PtAl7 (P2/m, No. 10) | DFT-LDA | mean density of states in a window of roughly ±0.2 eV centred on EF: 0.364 states/eV per atom
Hf3ZrBi2As2 (P3m1, No. 156) | HSEsol | mean density of states in a window of roughly ±0.2 eV centred on EF: 0.189 states/eV per atom
LiO8 (F222) | MS0 | mean density of states in a window of roughly ±0.2 eV centred on EF: 0.309 states/eV per atom
Sc5Ag4In (P4/mmm, No. 123) | MS2 | mean density of states in a window of roughly ±0.2 eV centred on EF: 0.725 states/eV per atom
La2AsTe (R-3m, No. 166) | HSE06 hybrid DFT | mean density of states in a window of roughly ±0.2 eV centred on EF: 0.365 states/eV per atom | mean magnitude of the group velocity on the Fermi surface: 6.437 10⁵ m/s
Hf2Zr4FeSn2 (Amm2, No. 38) | HISS | mean density of states in a window of roughly ±0.2 eV centred on EF: 0.562 states/eV per atom
(100) SrAgAl2Si surface (Imm2, No. 44), 8.4 Å thick film | r2SCAN meta-GGA | mean density of states in a window of roughly ±0.2 eV centred on EF: 0.398 states/eV per atom
V2MoAl (P42/mmc, No. 131) | DFT-LDA | mean density of states in a window of roughly ±0.2 eV centred on EF: 1.369 states/eV per atom
TaAu (Cmme) | DFT-LDA | mean density of states in a window of roughly ±0.2 eV centred on EF: 0.720 states/eV per atom | mean magnitude of the group velocity on the Fermi surface: 4.868 10⁵ m/s | ħω_p (directional average): 6.495 eV | ρ0λ averaged over transport directions: 8.090 10⁻¹⁶ Ω m²
LaYSiSe (R3m, No. 160) | r2SCAN meta-GGA | mean density of states in a window of roughly ±0.2 eV centred on EF: 0.212 states/eV per atom | mean magnitude of the group velocity on the Fermi surface: 3.710 10⁵ m/s | ħω_p (directional average): 1.619 eV | basal-plane Drude plasma energy ħω_p: 1.694 eV | intraband plasma energy for polarisation parallel to the c axis: 1.458 eV | ρ0λ averaged over transport directions: 84.42 10⁻¹⁶ Ω m²
RuPt3 (Pmmm, No. 47), lattice parameters set to RuIr3 values | DFT-LDA | mean density of states in a window of roughly ±0.2 eV centred on EF: 1.159 states/eV per atom
TiNbNi2Al4 (Pmm2, No. 25) | HSE06 hybrid DFT | mean density of states in a window of roughly ±0.2 eV centred on EF: 0.372 states/eV per atom
TiRh3 (Pm-3m), +1.5% uniaxial strain along [111] | DFT (PBEsol) | mean density of states in a window of roughly ±0.2 eV centred on EF: 0.921 states/eV per atom | mean magnitude of the group velocity on the Fermi surface: 4.049 10⁵ m/s | E(ε) − E(0): 4.343 meV per atom | uniaxial stress σ (positive in tension): 6.626 GPa
TaCu2Ga3 (P4/mmm, No. 123) | r2SCAN meta-GGA | mean density of states in a window of roughly ±0.2 eV centred on EF: 0.389 states/eV per atom | ħω_p (directional average): 5.538 eV | basal-plane Drude plasma energy ħω_p: 5.552 eV | intraband plasma energy for polarisation parallel to the c axis: 5.510 eV | ρ0λ averaged over transport directions: 11.55 10⁻¹⁶ Ω m² | ρ0λ within the basal plane: 11.71 10⁻¹⁶ Ω m²
V2GaC MAX phase, under uniaxial strain of +1% in the [1-100] direction, other dimensions fixed | r²SCAN+rVV10 | mean density of states in a window of roughly ±0.2 eV centred on EF: 0.564 states/eV per atom | E(ε) − E(0): 1.266 meV per atom | uniaxial stress σ (positive in tension): 3.473 GPa
ScPt5Al2 (I4/mmm, No. 139) | r2SCAN meta-GGA | mean density of states in a window of roughly ±0.2 eV centred on EF: 0.190 states/eV per atom | G_Hill: 90.21 GPa | aggregate Young's modulus Y (VRH): 236.7 GPa | elastic stiffness c11: 305.3 GPa | elastic stiffness c12: 164.9 GPa | elastic stiffness c13: 165.0 GPa
(100) V7Si surface (I4/mmm, No. 139), 6.3 Å thick film | DFT (PBEsol) | mean density of states in a window of roughly ±0.2 eV centred on EF: 1.550 states/eV per atom
In3BN3Sb (P3m1) | SCAN+rVV10 | mean density of states in a window of roughly ±0.2 eV centred on EF: 0.150 states/eV per atom
CaSbF6 (R-3, No. 148) | r2SCAN meta-GGA (remark: doubtful: the cells may differ in a second way, such as a distortion that only some of them made, so their differences needn't come from the stated change) | mean density of states in a window of roughly ±0.2 eV centred on EF: 0.574 states/eV per atom
TaAlB (Cmcm, No. 63), lattice parameters set to MoAlB values | r²SCAN+SOC | mean density of states in a window of roughly ±0.2 eV centred on EF: 0.313 states/eV per atom
Sb2Al3PAs4 (Imm2, No. 44) | HLE17 | mean density of states in a window of roughly ±0.2 eV centred on EF: 0.251 states/eV per atom
NpRh2Ge2 (I4/mmm, No. 139), (110) in-plane biaxial strain of +1.5%, no out-of-plane cell relaxation | r2SCAN meta-GGA | mean density of states in a window of roughly ±0.2 eV centred on EF: 0.531 states/eV per atom | spin polarization near the Fermi level: 20.19 % | maximum atom-resolved spin moment: 3.935 μ_B
Ni2SnCuIn2 (P-6m2, No. 187) | DFT-LDA | mean density of states in a window of roughly ±0.2 eV centred on EF: 0.559 states/eV per atom
YRh2NiB (P4/mmm, No. 123), ε_[100] = -1%, uniaxial | r2SCAN meta-GGA | mean density of states in a window of roughly ±0.2 eV centred on EF: 0.063 states/eV per atom | E(ε) − E(0): 1.292 meV per atom | uniaxial stress σ (positive in tension): -2.982 GPa
Sn3Si2C3 (Fmm2), on the lattice of Ge3Si2C3 | DFT-LDA | mean density of states in a window of roughly ±0.2 eV centred on EF: 0.103 states/eV per atom
Ga2At3 (I41/amd, No. 141) | HSE06 hybrid DFT (remark: doubtful: the k-mesh, or the interpolation on it, may be too coarse) | mean density of states in a window of roughly ±0.2 eV centred on EF: 0.105 states/eV per atom
ordered W0.75Mo0.25 (Pm-3n, No. 223) | rev-vdW-DF2 (remark: doubtful) | mean density of states in a window of roughly ±0.2 eV centred on EF: 0.425 states/eV per atom
(010) RuSnSe surface (P21/c, No. 14), 9.4 Å thick film | r2SCAN meta-GGA | mean density of states in a window of roughly ±0.2 eV centred on EF: 0.574 states/eV per atom
(110) CaMg4La5 surface (P4/mmm, No. 123), 8.3 Å thick film | HISS (remark: doubtful) | mean density of states in a window of roughly ±0.2 eV centred on EF: 0.867 states/eV per atom
Co2RuNi2Al5 (P4mm), -4.5% uniaxial strain along [001], other dimensions held | r2SCAN meta-GGA | mean density of states in a window of roughly ±0.2 eV centred on EF: 0.316 states/eV per atom | spin polarization near the Fermi level: 13.70 % | maximum atom-resolved spin moment: 0.618 μ_B
In2Te (P-3m1, No. 164) | r2SCAN meta-GGA | mean density of states in a window of roughly ±0.2 eV centred on EF: 0.297 states/eV per atom | mean magnitude of the group velocity on the Fermi surface: 8.196 10⁵ m/s
half-Heusler MgPtSb (F-43m, No. 216), biaxially strained by +1% in the (110) plane | WC | mean density of states in a window of roughly ±0.2 eV centred on EF: 0.419 states/eV per atom | mean magnitude of the group velocity on the Fermi surface: 7.740 10⁵ m/s | E(ε) − E(0): 1.978 meV per atom | average of the two in-plane principal stresses (tension taken as positive): 1.450 GPa